Simulation summary

SrEu(CO3)2 (P3m1); r2SCAN+rVV10 (remark: the magnetic order is undecided); net magnetic moment 7.0 μB per formula unit
Zn2TeSe (P-4m2); r²SCAN; magnetic moment per formula unit 0.00 μB
CrFeRu2 (Amm2); r²SCAN; total spin moment per formula unit 0.00 μB
K3Na4Fe2S6 (C2/m); r²SCAN; net moment 0.00 μB/formula unit
Ag2BrClF (C2/m); r2SCAN+rVV10; total magnetic moment 1.0 μB/formula unit
NbO2F (P4_2/m); r²SCAN; net moment per formula unit 0.00 μB
AgAu2Sn3Sb3 (R3m); r²SCAN; magnetic moment 0.00 μB/formula unit
IrPt5Ni3 (P31m); TASK (remark: another spin order may be lower); magnetic moment 5.68 μB/formula unit
Cs2KRuOF5 (I4mm); r²SCAN; magnetic moment per formula unit 0.00 μB
Sc3Ti3Zn7 (R3m); GGA-PBEsol (remark: another spin order may be lower); M_tot per f.u. 2.88 Bohr magnetons
In6S7 (P21/m); r²SCAN; net magnetisation 0.00 μB per formula unit
MgAs2O4 (P4_2/mbc); r²SCAN; magnetic moment 0.00 μB/formula unit
PdSbTe (P213); r2SCAN+rVV10; magnetic moment per formula unit 0.00 μB
Ba2CaRuFe2O9 (P-3m1); PBEsol+U (remark: another spin order may be lower); magnetic moment per formula unit 11.80 μB
EuMn4Al8 (I4/mmm); r²SCAN; net magnetic moment 4.62 μB per formula unit
TiNbCu4Al2 (P4/mmm); SCAN+rVV10 (remark: doubtful; another spin order may be lower); net moment 1.14 μB/formula unit
EuAuP (P6_3/mmc); r²SCAN; net magnetisation 7.01 μB per formula unit
Mn2BiTe (P-6m2); r²SCAN; net magnetisation 0.00 μB per formula unit
RbFe(CO3)2 (R-3); r2SCAN+U; net moment per formula unit 0.00 μB
Mo12CrSi23 (P1); r²SCAN; magnetic moment 2.94 μB/formula unit
TlHfO(AsO4) (P41); r²SCAN; net magnetic moment 0.00 μB per formula unit
LiPaO3 (Cmcm); r2SCAN+rVV10; magnetic moment 0.00 μB per formula unit
ScSbO3 (P-31c); r²SCAN; total spin moment 0.00 μB per formula unit
Ag4In (Pnma); r²SCAN; net moment per formula unit 0.00 μB